1. CdCl2-type cobalt dichloride: r2SCAN+U+rVV10 electron DOS effective mass 18 m_e, NC (300 K) 2e+21 cm⁻³, separation between the lowest conduction band and the next one of the same spin 0.56 eV, hole effective mass 2.6 m_e, hole density-of-states effective mass 6.9 m_e, effective density of states at the valence band edge at 300 K 4.5e+20 cm⁻³
2. C7H9AuCl2N [C2/m]: r2SCAN+rVV10 electron DOS effective mass 8.0 m_e, NC (300 K) 5.7e+20 cm⁻³, energy offset of the second conduction band from the first 1.83 eV, hole effective mass 1.7 m_e, hole density-of-states effective mass 3.1 m_e, effective density of states at the valence band edge at 300 K 1.4e+20 cm⁻³
3. cubic MnRbCsF6 [No. 216]: r2SCAN+U electron DOS effective mass 6.0 m_e, NC (300 K) 3.7e+20 cm⁻³, separation between the lowest conduction band and the next one of the same spin 0.08 eV, absolute energy difference between the majority- and minority-spin conduction band edges 0.69 eV, hole effective mass 10 m_e, hole density-of-states effective mass 10 m_e
4. monoclinic NiZnF5 [No. 15]: r2SCAN+U electron DOS effective mass 2.9 m_e, NC (300 K) 1.3e+20 cm⁻³, separation between the lowest conduction band and the next one of the same spin 0.33 eV, hole effective mass 6.8 m_e, hole density-of-states effective mass 11 m_e, effective density of states at the valence band edge at 300 K 9e+20 cm⁻³
5. Ba6AsN2Br3 [C2/m]: r2SCAN+rVV10 electron DOS effective mass 1.6 m_e, NC (300 K) 5e+19 cm⁻³, energy offset of the second conduction band from the first 0.19 eV, hole effective mass 4.2 m_e, hole density-of-states effective mass 7.5 m_e, effective density of states at the valence band edge at 300 K 5.1e+20 cm⁻³
6. trigonal AlMgKCl6 [No. 163]: r2SCAN+rVV10 electron DOS effective mass 0.53 m_e, NC (300 K) 9.8e+18 cm⁻³, energy offset of the second conduction band from the first 0.34 eV, hole effective mass 6.3 m_e, hole density-of-states effective mass 12 m_e, effective density of states at the valence band edge at 300 K 1e+21 cm⁻³
7. monoclinic barium zinc orthosilicate (BaZnSiO4) [No. 8]: DFT-r2SCAN electron DOS effective mass 0.44 m_e, NC (300 K) 7.3e+18 cm⁻³, energy offset of the second conduction band from the first 2.22 eV, hole effective mass 2.6 m_e, hole density-of-states effective mass 3.8 m_e, effective density of states at the valence band edge at 300 K 1.9e+20 cm⁻³
8. monoclinic Li2CrP2O8 [No. 9]: r2SCAN+U electron DOS effective mass 6.1 m_e, NC (300 K) 3.8e+20 cm⁻³, separation between the lowest conduction band and the next one of the same spin 0.00 eV, absolute energy difference between the majority- and minority-spin conduction band edges 2.10 eV, hole effective mass 4.1 m_e, hole density-of-states effective mass 4.3 m_e
9. triclinic C17H19ClN2Ti [No. 2]: r2SCAN+rVV10 electron DOS effective mass 17 m_e, NC (300 K) 1.8e+21 cm⁻³, energy offset of the second conduction band from the first 0.77 eV, hole effective mass 44 m_e, hole density-of-states effective mass 13 m_e, effective density of states at the valence band edge at 300 K 1.1e+21 cm⁻³
10. rhombohedral Np3NaRb3S8 [No. 166]: r2SCAN+rVV10 electron DOS effective mass 6.1 m_e, NC (300 K) 3.8e+20 cm⁻³, separation between the lowest conduction band and the next one of the same spin 0.06 eV, hole effective mass 8.9 m_e, hole density-of-states effective mass 5.5 m_e, effective density of states at the valence band edge at 300 K 3.2e+20 cm⁻³
11. triclinic C16H13N3O4 [No. 2]: r2SCAN+rVV10 electron DOS effective mass 13 m_e, NC (300 K) 1.1e+21 cm⁻³, energy offset of the second conduction band from the first 0.02 eV, hole effective mass 6.9 m_e, hole density-of-states effective mass 7.0 m_e, effective density of states at the valence band edge at 300 K 4.6e+20 cm⁻³
12. hexagonal diterbium trioxide: DFT-r2SCAN electron DOS effective mass 1.3 m_e, NC (300 K) 3.5e+19 cm⁻³, energy offset of the second conduction band from the first 1.62 eV, hole effective mass 1.2 m_e, hole density-of-states effective mass 1.3 m_e, effective density of states at the valence band edge at 300 K 3.6e+19 cm⁻³
13. C6H4Cl2N2O [C2/c]: r2SCAN+rVV10 electron DOS effective mass 6.5 m_e, NC (300 K) 4.2e+20 cm⁻³, energy offset of the second conduction band from the first 0.00 eV, hole effective mass 5.3 m_e, hole density-of-states effective mass 7.9 m_e, effective density of states at the valence band edge at 300 K 5.6e+20 cm⁻³
14. Rb5HCl4 [Immm]: r2SCAN+rVV10 electron DOS effective mass 0.98 m_e, NC (300 K) 2.4e+19 cm⁻³, energy offset of the second conduction band from the first 0.58 eV, hole effective mass 4.0 m_e, hole density-of-states effective mass 4.5 m_e, effective density of states at the valence band edge at 300 K 2.4e+20 cm⁻³
15. monoclinic V2ZnBa2O8 [No. 14]: DFT-r2SCAN electron DOS effective mass 6.2 m_e, NC (300 K) 3.9e+20 cm⁻³, energy offset of the second conduction band from the first 0.00 eV, hole effective mass 27 m_e, hole density-of-states effective mass 21 m_e, effective density of states at the valence band edge at 300 K 2.4e+21 cm⁻³
16. monoclinic praseodymium diarsenide (PrAs2) [No. 14]: DFT-r2SCAN electron DOS effective mass 0.97 m_e, NC (300 K) 2.4e+19 cm⁻³, energy offset of the second conduction band from the first 0.00 eV, hole effective mass 0.38 m_e, hole density-of-states effective mass 0.71 m_e, effective density of states at the valence band edge at 300 K 1.5e+19 cm⁻³